First-principles data

At the r2SCAN meta-GGA level, orthorhombic ZnIr$_3$B$_2$ (space group Pmma) shows a unit cell volume of 141.7 Å³ and a number of formula units Z of 2.

According to r²SCAN+rVV10, trigonal Bi$_2$Y$_3$P (space group P$\bar{3}$m1) has a unit cell volume of 168.1 Å³ and a number of formula units Z of 1.

According to r2SCAN meta-GGA, Zn3BeO4 (space group I-42m) has a unit cell volume (16 atoms) of 165.6 Å³.

According to r²SCAN+D4, NbBr2Cl2 (space group Immm) has a unit cell volume of 548.0 Å³ and a number of atoms in the cell of 20.

At the r2SCAN meta-GGA level, skutterudite PrFe4Sb12 shows a cell volume of 773.5 Å³ and a number of atoms in the cell of 34.

At the BLYP level, SrLaAu2Ga2 (space group P-3m1) shows a unit cell volume (6 atoms) of 160.1 Å³.

At the MACE-MPA-0 (machine-learned potential) level, rhombohedral Al$_7$P$_4$Sb$_3$ (space group R3m) shows a unit cell volume (hexagonal axes) of 1014 Å³ and a number of formula units Z of 3.

According to r²SCAN+rVV10, Rb2TcI4Br2 (space group I4/mmm) has a unit-cell volume of 664.0 Å³ and a number of formula units Z of 2.

According to SG4, monoclinic Ir$_2$Sb$_3$N (space group P2$_1$) has a unit cell volume of 244.1 Å³ and a number of formula units Z of 2.

According to DFT (PBEsol), cubic TiSi (titanium monosilicide) (space group Fm$\bar{3}$m) has a unit-cell volume of 127.9 Å³ and a number of formula units Z of 4.

At the GFN1-xTB (tight binding) level, 2H-WSSe shows a unit cell volume (Z = 2) of 106.6 Å³ and a volume per atom of 17.76 Å³.

According to PW91, delta-Ni$_3$Nb has a unit cell volume (Z = 2) of 98.92 Å³.

According to r2SCAN meta-GGA, hexagonal GaHgLa (space group P6$_3$/mmc) has a volume of the unit cell (Z = 2) of 153.7 Å³.

At the r²SCAN+rVV10 level, triclinic PuLi$_2$NaCl$_8$ (space group P$\bar{1}$) shows a unit cell volume of 302.8 Å³ and a number of atoms in the cell of 12.

At the r2SCAN meta-GGA level, cubic Sn$_3$CaSe$_4$ (space group Pm$\bar{3}$m) shows a unit cell volume of 216.5 Å³ and a number of atoms in the cell of 8.

According to AM05, rhombohedral Sn$_2$Mo$_3$V$_3$ (space group R32) has a volume of the conventional unit cell (hexagonal axes, 24 atoms) of 371.7 Å³.

According to DFT (PBEsol), kesterite Ag2ZnGeS4 (space group I-4) has a volume of the unit cell (16 atoms) of 333.7 Å³.

According to DFT (PBEsol), hexagonal CdBaOS (space group P6$_3$mc) has a volume of the conventional unit cell (8 atoms) of 185.2 Å³.

At the r2SCAN meta-GGA level, BaNi2Si2 (space group Cmcm) shows a conventional cell volume (Z = 4) of 394.4 Å³.

According to r2SCAN meta-GGA, LaDyO3 (space group P3m1) has a unit cell volume of 74.80 Å³, a number of formula units Z of 1 and a volume per atom of 14.96 Å³.

According to r2SCAN meta-GGA, monoclinic RhHg$_7$Cs$_8$H$_8$F$_{48}$ (space group Cm) has a cell volume (Z = 2) of 2359 Å³.

According to MACE-MPA-0 (machine-learned potential), tetragonal ZnPt$_6$Si (space group P4/mmm) has a cell volume V (8 atoms) of 119.5 Å³.

According to DFT (PBE), Nb4AsP3 (space group C2) has a unit cell volume of 262.3 Å³, a number of atoms in the cell of 16 and a volume per atom of 16.39 Å³.

According to rSCAN, hexagonal CdKSb (space group P6$_3$/mmc) has a unit cell volume (Z = 2) of 209.2 Å³ and a volume per atom of 34.87 Å³.